Simulation summary

r2SCAN+rVV10 shifted to the HSE06 gap run on FrICl6 (No. 166) finished: zero-frequency electronic refractive index = 2.20, electronic dielectric constant = 4.85, real part of the complex refractive index at 589 nm = 2.45, optical anisotropy Δn in the long-wavelength limit = 0.058, optical anisotropy Δn (589 nm) = 0.073, Abbe's number = 4.8
r²SCAN run on Fe3GaSi2 (P6/mmm) finished: largest local moment = 2.02 μ_B, net magnetization = 0.00 T, spin polarization ratio at the Fermi energy (absolute value) = 0.00 %, magnetic energy difference ΔE = E_other − EFM (lowest-energy other order) = -45 meV per magnetic atom
r²SCAN run on Al7As5Sb2 (R3m), at 6 GPa finished: calculated direct gap Eg,dir = 1.270 eV
HSE run on MoNb5 (No. 65) finished: heat of formation = -0.05 eV/atom
r2SCAN+rVV10 run on AgCuZnSnTe4 (I-4), at 300 K finished: phonon frequency below which 50% of the heat is carried = 25 cm-1, phonon frequency below which 90% of the heat is carried = 66 cm-1
MACE-MPA-0 (machine-learned potential) run on Co5Nb (No. 65) finished: softest optical mode frequency at q = 0 (negative if unstable) = 130.0 cm-1
r2SCAN, without spin-orbit coupling, over all directions run on AuInO2 (R-3m) finished: average electron effective mass = 0.41 m_e
r²SCAN run on Al2Ga3N2As3 (No. 160), lattice parameters set to Ga3Al2N2P3 values finished: softest optical mode frequency at q = 0 (negative if unstable) = 43.00 cm-1
GGA-PBEsol run on ZnMgLa2N (No. 123), under an applied pressure of 4.5 GPa finished: softest optical mode frequency at q = 0 (negative if unstable) = 51.90 cm-1
GGA-PBEsol run on LiAgIn2Se4 (I-4) finished: average electron effective mass = 0.11 m_e
HSE06 + SOC run on ordered Sr0.5Ca0.5P (No. 189), electrons in the conduction band finished: thermoelectric power (TEP) at room temperature with doping of 1e+18 per cubic centimetre = -447 μV K⁻¹, thermoelectric power (TEP) at room temperature with doping of 1e+19 per cubic centimetre = -257 μV K⁻¹, thermoelectric power (TEP) at room temperature with doping of 1e+20 per cubic centimetre = -134 μV K⁻¹, thermoelectric power (TEP) at room temperature with doping of 1e+21 per cubic centimetre = -75 μV K⁻¹
r²SCAN run on AgPd2Ca (No. 123) finished: abs(CQ) for Pd = 148 MHz, max. NQR freq. (Pd) = 44.0 MHz, silver electric field gradient (Vzz) = -8.33 ×10²¹ V/m², quadrupole asymmetry parameter for silver = 0.00